Simulation summary

compound & symmetry & method & remark & result \\
\hline
Nb$_2$O$_{15}$Sb$_4$ & P2$_1$ & r2SCAN & - & unit-cell volume 618.7 Å³; number of atoms in the cell 42; volume per atom 14.73 Å³ \\
S$_4$Se$_5$ & P1 & MACE-MPA-0+D3(BJ) (machine-learned potential) & doubtful: it relaxed to a cell whose proportions differ from the given one's by over 8% & unit-cell volume (Z = 1) 248.6 Å³ \\
Ta3O7F & Cmmm & r2SCAN+D3(BJ) & - & unit-cell volume (22 atoms) 263.9 Å³ \\
GeSi$_4$ & I4$_1$/amd & PBEsol & - & unit-cell volume 410.5 Å³; number of formula units Z 4; volume per atom 20.53 Å³ \\
N$_2$O$_{11}$Ti$_7$ & C2/m & HSE06 & - & unit-cell volume (Z = 2) 454.0 Å³ \\
NbO$_8$Ti$_2$V & Cmm2 & PBE & - & unit-cell volume (24 atoms) 262.1 Å³ \\
ordered W$_{0.5}$Mo$_{0.5}$S$_2$ & Cm & r2SCAN+D3(BJ) & - & unit-cell volume (24 atoms) 429.3 Å³ \\
wurtzite carborundum & - & PBEsol+D3(BJ) & - & unit-cell volume (4 atoms) 41.17 Å³; volume per atom 10.29 Å³ \\
B2 lithium chloride & - & SCAN & - & unit-cell volume 34.71 Å³; number of atoms in the cell 2 \\
ordered CdS$_{0.5}$Te$_{0.5}$ & P$\bar{4}$m2 & r2SCAN+rVV10 & - & unit-cell volume (4 atoms) 118.6 Å³ \\
LiO$_8$P$_2$V & P2$_1$/c & r2SCAN & - & unit-cell volume (48 atoms) 626.4 Å³ \\
CGeSi$_6$ & P3m1 & PET-OMAD-S (machine-learned potential) & - & unit-cell volume 141.5 Å³; number of atoms in the cell 8 \\
Ge$_2$HfMoNb$_2$ & I4mm & r2SCAN & - & unit-cell volume (12 atoms) 208.3 Å³ \\
AuNaSe$_2$Te & C2/c & r2SCAN & - & unit-cell volume (Z = 4) 558.2 Å³ \\
Ca$_2$Ge$_3$MgPt$_4$ & P$\bar{4}$m2 & LDA & - & unit-cell volume (Z = 1) 181.2 Å³ \\
NaLiBa2H6 & Fm-3m & r2SCAN & - & unit-cell volume 555.6 Å³; number of formula units Z 4; volume per atom 13.89 Å³ \\
SnSi5C6 & P3m1 & PBE & - & unit-cell volume 137.6 Å³; number of formula units Z 1 \\
pyrite-type RhSe2 & Pa-3 & r2SCAN+D4 & - & unit-cell volume (12 atoms) 218.8 Å³ \\
Ag$_3$Pt$_5$ & R$\bar{3}$m & EAM (force field) & - & unit-cell volume (hexagonal axes) 362.8 Å³; number of atoms in the cell 24; volume per atom 15.12 Å³ \\
La3Ag2NiGa2Sn & Amm2 & PBEsol & - & unit-cell volume (Z = 2) 401.0 Å³ \\
I$_3$O$_9$Y & P2$_1$/c & r2SCAN & - & unit-cell volume 792.1 Å³; number of formula units Z 4; volume per atom 15.23 Å³ \\
AgCuGa$_2$Se$_4$ & I$\bar{4}$ & HSE06 & - & unit-cell volume 377.3 Å³; number of formula units Z 2 \\
ClF$_2$H$_2$Hg$_4$ & P$\bar{1}$ & r2SCAN+rVV10 & - & unit-cell volume (9 atoms) 175.1 Å³; volume per atom 19.46 Å³ \\
H$_8$KLaN$_4$ & C2/c & r2SCAN & - & unit-cell volume 678.2 Å³; number of formula units Z 4; volume per atom 12.11 Å³ \\